crystal & symmetry & theory & result \\
\hline
Zr4NiPt & I422 & r²SCAN & unscreened Drude plasma energy 2.74 eV; smallest principal value of unscreened ħω_p 2.68 eV; energy of the lowest plasmon mode 16.25 eV; quasi-static Q_LSPR (−ε1/ε2) at 633 nm 0.32; solar energy absorption of an opaque layer 35 %; luminous transmittance of a 10 nm thick film 22 % \\
RbAg2(CO3)2 & P-1 & r²SCAN & unscreened Drude plasma energy 1.44 eV; smallest principal value of unscreened ħω_p 0.11 eV; energy of the lowest plasmon mode 1.30 eV; onset of interband transitions 0.33 eV; width of the transparency window above the plasmon 0.58 eV; solar energy absorption of an opaque layer 83 % \\
Ca2Zn4InGe3 & P-4m2 & r²SCAN & unscreened Drude plasma energy 4.50 eV; smallest principal value of unscreened ħω_p 1.30 eV; energy of the lowest plasmon mode 13.40 eV; solar energy absorption of an opaque layer 44 %; luminous transmittance of a 10 nm thick film 21 %; width of the hyperbolic frequency range 0.57 eV \\
ScRu2Sn & Fm-3m & r²SCAN & unscreened Drude plasma energy 3.91 eV; energy of the lowest plasmon mode 14.31 eV; solar energy absorption of an opaque layer 50 %; luminous transmittance of a 10 nm thick film 27 %; average interband ε₂ between 800 and 2500 nm 21 \\